First-principles data

With r2SCAN, we obtain for EuMgZnN2 in P3m1 a μ_0M_s of 1.21 T and a P(EF) of 98 %.

Calculations on K2Cd2OSe2 in C2/m with r2SCAN+rVV10 yield an average on-site force constant of K of 31 N/m, an average on-site force constant of Cd of 114 N/m, an average on-site force constant of O of 125 N/m and an average on-site force constant of Se of 85 N/m.

With r2SCAN, we obtain for zircon-type lutetium vanadate in I41/amd an electron polaron level below the CBM of 1.09 eV and an electron self-trapping energy of 0.24 eV.

With r2SCAN, we obtain for La5Rh2Au5 in C2/m an average volume of lanthanum atoms by Bader partitioning of 22.3 Å³, an average volume of rhodium atoms by Bader partitioning of 22.3 Å³ and an average volume of gold atoms by Bader partitioning of 29.6 Å³.

With r2SCAN, we obtain for CaNi6Ga6 in Immm a bandwidth of hyperbolic dispersion of 0.00 eV and an absorptive part ε2 of the interband dielectric function averaged from 800 to 2500 nm of 40.

Calculations on HoNi2Ge2 in I4/mmm with r2SCAN yield an average net Bader charge per Ho atom of 1.66 e, an average net Bader charge per Ni atom of -0.35 e and an average net Bader charge per Ge atom of -0.48 e.

With AM05, we obtain for CsPbI3 in Cmcm (remark: doubtful) an orientationally averaged effective hole mass (harmonic average) of 0.538 m_0.

Calculations on Ba2NiP2 in I4/mmm with SCAN+rVV10 yield a net magnetization of 0.40 Bohr magnetons per atom.

With r2SCAN+rVV10, we obtain for RbAuCl2 in R-3m an electric field gradient Vzz at Rb of 3.44 ×10²¹ V/m², a η of the EFG at Rb of 0.00, an abs(CQ) for Rb of 11.1 MHz, a highest NQR transition frequency for Rb of 5.56 MHz, an electric field gradient Vzz at Cl of 17.0 ×10²¹ V/m² and a η of the EFG at Cl of 0.00.

Calculations on MoRh2Pt in Amm2 with r2SCAN (remark: metallic, and in good metals electrons carry most of the heat) yield a ratio of bulk modulus to shear modulus of 2.52, a compressional wave velocity of 5.59 km/s, a shear-wave speed cs of 2.85 km/s, a Debye velocity of 3.19 km/s, a Debye temperature TD of 390 K and a minimum lattice thermal conductivity κ_min of 1.1 W/m·K.

Calculations on Na3LiP2O7 in C2221 with r2SCAN yield a C11 of 108 GPa, a C12 of 37.8 GPa, a C13 of 34.5 GPa, a C22 of 87.1 GPa, a C23 of 21.7 GPa and a C33 of 104 GPa.

With r2SCAN, we obtain for MnGe3SSe3 in Cm (remark: not the ground state) a formation enthalpy of -0.33 eV per atom.

With PBEsol, we obtain for Hf6Zr2N in Fm-3m a ν_VRH of 0.313, a longitudinal wave speed cL in a polycrystal of 4.039 km/s, a polycrystalline transverse sound velocity of 2.106 km/s and a θD from the mean sound velocity of 260.2 K.

Calculations on electrons in CaZrTeO6 in P-31c with r2SCAN + spin-orbit coupling yield a thermopower S with 1e+18 carriers/cm³ at room temperature of -559 uV/K, a thermopower S with 1e+19 carriers/cm³ at room temperature of -364 uV/K, a thermopower S with 1e+20 carriers/cm³ at room temperature of -188 uV/K and a thermopower S with 1e+21 carriers/cm³ at room temperature of -44 uV/K.

With r2SCAN, we obtain for Hf2NbMn3 in Amm2 a Hf 5d electron count per atom (filled states) of 3.1, a barycentre of the filled part of the Hf 5d band referenced to the Fermi energy of -1.68 eV, a Nb 4d electron count per atom (filled states) of 4.5, a barycentre of the filled part of the Nb 4d band referenced to the Fermi energy of -1.93 eV, a Mn 3d electron count per atom (filled states) of 5.6 and a barycentre of the filled part of the Mn 3d band referenced to the Fermi energy of -2.66 eV.

With r2SCAN, we obtain for Pd4InSi in Pnma an electric field gradient Vzz at In of 9.69 ×10²¹ V/m², a η of the EFG at In of 0.77, an abs(CQ) for In of 181 MHz, a highest NQR transition frequency for In of 28.7 MHz, an electric field gradient Vzz at Si of 0.94 ×10²¹ V/m² and a η of the EFG at Si of 0.19.

Calculations on InSbO3 in R3m with PBEsol yield a lowest zone-center optical phonon frequency (negative if imaginary) of 124.1 cm⁻¹, a one-third of the trace of the high-frequency dielectric tensor of 4.493, a long-wavelength refractive index n∞ averaged over polarisation directions of 2.120 and an optical birefringence (extraordinary minus ordinary) of -0.079.

Calculations on PbBiInCl6 in P-31c with r2SCAN+rVV10 yield a me* of 0.67 m_0.

With r2SCAN, we obtain for CsClF6 in R-3 ((0001) plane strained biaxially by +0.8%) a lowest zone-center optical phonon frequency (negative if imaginary) of 59.26 cm⁻¹, a one-third of the trace of the high-frequency dielectric tensor of 2.396, a long-wavelength refractive index n∞ averaged over polarisation directions of 1.548 and an optical birefringence (extraordinary minus ordinary) of 0.019.

With r2SCAN, we obtain for the (010) surface of CoGeS in P21/c (ending in GeS over Co) a surface energy per unit area of 1.27 J m-2.

With r2SCAN, we obtain for CaScB12 in P4/mmm an electric field gradient Vzz at Ca of 0.08 ×10²¹ V/m², a η of the EFG at Ca of 0.00, an abs(CQ) for Ca of 0.075 MHz, a highest NQR transition frequency for Ca of 0.016 MHz, an electric field gradient Vzz at Sc of 0.05 ×10²¹ V/m² and a η of the EFG at Sc of 0.00.

Calculations on hole carriers in Sn2Te5 in C2/m with HSE06 + spin-orbit coupling yield a thermopower S with 1e+18 carriers/cm³ at 900 K of 126 uV/K, a thermopower S with 1e+19 carriers/cm³ at 900 K of 234 uV/K, a thermopower S with 1e+20 carriers/cm³ at 900 K of 133 uV/K and a thermopower S with 1e+21 carriers/cm³ at 900 K of 92 uV/K.

Calculations on Y3Ag3SnS8 in R-3m with r2SCAN yield an Ag 4d electron count per atom (filled states) of 9.9, a band center ε_4d − E_VBM of occupied Ag states of -2.82 eV, an Y 4d electron count per atom (filled states) of 1.7, a Sn 5s electron count per atom (filled states) of 1.2, a band center ε_5s − E_VBM of occupied Sn states of -8.14 eV and a Sn 5p electron count per atom (filled states) of 1.9.

With HSE06, we obtain for Zn2SnTe4 in P-42m a me* of 0.13 m_0.

With HSE06, we obtain for F_i at the NiSi(001)/Si(001) interface (1.12 × 10¹⁴ atoms per square centimeter) (remark: another sort of site lies lower; a nearly equal site gives another shift; an idealized interface; the same calculation in r2SCAN failed its lab check) an electron SBH of 0.92 eV and a hole barrier height of 0.23 eV.

With r2SCAN, we obtain for filled skutterudite LaFe4Sb12 a density of states at the Fermi energy including spin-orbit interaction of 0.24 per eV per atom.

Calculations on amorphous Zn64Ga36 oxide with r2SCAN+rVV10 (remark: a learned potential made the glass) yield an isochoric specific heat capacity from harmonic phonons at 100 K of 0.229 J g⁻¹ K⁻¹, an isochoric specific heat capacity from harmonic phonons at 150 K of 0.326 J g⁻¹ K⁻¹, an isochoric specific heat capacity from harmonic phonons at 200 K of 0.400 J g⁻¹ K⁻¹, an isochoric specific heat capacity from harmonic phonons at 250 K of 0.455 J g⁻¹ K⁻¹, an isochoric specific heat capacity from harmonic phonons at room temperature of 0.495 J g⁻¹ K⁻¹ and an isochoric specific heat capacity from harmonic phonons at 400 K of 0.545 J g⁻¹ K⁻¹.

With r2SCAN+U+rVV10, we obtain for copper monoxide (CuO) in Pbcm a largest local moment of 0.65 Bohr magnetons, a μ_0M_s of 0.00 T and an energy of the lowest non-ferromagnetic order relative to the ferromagnetic state of -64 meV per magnetic atom. Measurements on CuO (monoclinic, C2/c) find an ordered moment of 0.6 μB (for Cu).

Calculations on NaMnBi in P4/nmm with r2SCAN+rVV10 yield an energy offset ΔE to the next same-spin valence band of 0.00 eV.

With r2SCAN, we obtain for Sc5CoPd2 in Pbam a partial DOS of Sc 3d states at EF per eV and Sc atom of 0.59, a partial DOS of Co 3d states at EF per eV and Co atom of 0.28 and a partial DOS of Pd 4d states at EF per eV and Pd atom of 0.12.

Calculations on N on O's site in Ba2Si3O8 in P21/c (site 4e at 0.5 0.65 0.71) with r2SCAN with HSE06 band edges yield a PL FWHM (300 K, electron capture, initial charge 0) of 0.84 eV.

Calculations on LaY7O12 in C2/c with r2SCAN yield an O 2p electron count per atom (filled states) of 4.9 and a band center ε_2p − E_VBM of occupied O states of -1.35 eV.